Computed values

O8PbZn7 [No. 156]; r2SCAN; unit-cell volume (Z = 1) 204.3 Å³
C8Nb9 [No. 193]; r2SCAN; unit cell volume 404.6 Å³; number of formula units Z 2
Rh2YZn3 [No. 191]; SevenNet-l3i5 (machine-learned potential); unit cell volume (6 atoms) 103.5 Å³; volume per atom 17.25 Å³
BaMgSn [No. 129]; PBEsol; conventional cell volume 192.0 Å³; number of atoms in the cell 6
RbAgCdTe2 [I-4m2]; PBEsol; unit cell volume (Z = 2) 309.6 Å³
As2Cu4K [No. 166]; r2SCAN; cell volume V (hexagonal axes) 374.4 Å³; number of atoms in the cell 21
Cd2S4Si [No. 82]; r2SCAN+rVV10; unit cell volume (Z = 2) 317.1 Å³
Heusler LiAg2Sn [Fm-3m]; rev-vdW-DF2; cell volume V (16 atoms) 303.3 Å³; volume per atom 18.96 Å³
B2IrW2 [No. 58]; r2SCAN; unit-cell volume 224.8 Å³; number of formula units Z 4
LiTaO3 (lithium metatantalate) [No. 127]; PBEsol; volume of the unit cell 113.1 Å³; number of formula units Z 2; volume per atom 11.31 Å³
Ge4TiV [No. 22]; PET-OMat-S (machine-learned potential); unit-cell volume (24 atoms) 372.5 Å³
BeCN2 [No. 185]; r2SCAN; cell volume V (Z = 6) 194.2 Å³; volume per atom 8.090 Å³
C14H8Se2 [No. 14]; PET-OMAD-S+D3(BJ) (machine-learned potential); volume of the unit cell (Z = 2) 522.3 Å³
As2PSc4Se [No. 10]; PET-MAD-S 1.6 (machine-learned potential); conventional cell volume (8 atoms) 160.5 Å³
CrIr3Mn2Ti6 [No. 65]; PBEsol; cell volume V 328.9 Å³; number of atoms in the cell 24
CaSn2Y [No. 38]; TPSS; volume of the conventional unit cell (Z = 2) 227.7 Å³
PtSSi [No. 198]; r2SCAN+rVV10; cell volume V (Z = 4) 194.3 Å³
Al2AsIn3N2P2 [No. 6]; PET-OMat-S (machine-learned potential); volume of the unit cell (Z = 2) 400.3 Å³
BiSn2Te [No. 141]; r2SCAN+rVV10; conventional cell volume 496.2 Å³; number of atoms in the cell 16
ordered ZnS0.25Te0.75 [No. 215]; PBEsol; unit-cell volume (8 atoms) 204.4 Å³
GaInO3 [No. 161]; PBE; unit cell volume (hexagonal axes) 344.1 Å³; number of atoms in the cell 30
InNi2Sb [No. 187]; PBEsol; conventional cell volume 67.12 Å³; number of formula units Z 1
Cl3IrLaY2 [No. 11]; r2SCAN; unit cell volume 404.0 Å³; number of formula units Z 2
O9SnSr3Zr2 [No. 65]; rigid-ion Morse (force field); cell volume (Z = 2) 422.6 Å³; volume per atom 14.09 Å³
MoNb2O6 [No. 162]; r2SCAN; unit cell volume (Z = 1) 101.6 Å³
Li3VO4 [I-42m]; r2SCAN; unit-cell volume (Z = 2) 168.0 Å³
PtTa7 [No. 139]; r2SCAN; volume of the unit cell 280.1 Å³; number of formula units Z 2
GeSi15 [No. 38]; PBEsol; unit cell volume 649.2 Å³; number of formula units Z 2; volume per atom 20.29 Å³
Ga2SrY2 [No. 127]; r2SCAN; volume of the conventional unit cell (Z = 2) 271.9 Å³
Ga3Sc4Si5 [No. 8]; vdW-DF3-opt2; volume of the conventional unit cell 410.6 Å³; number of atoms in the cell 24
TiNbCo4 [R3m]; PET-OMat-S (machine-learned potential); unit-cell volume (hexagonal axes) 895.6 Å³; number of atoms in the cell 72; volume per atom 12.44 Å³
AsCs3Nb2Se11 [No. 9]; rev-vdW-DF2; cell volume 2118 Å³; number of atoms in the cell 68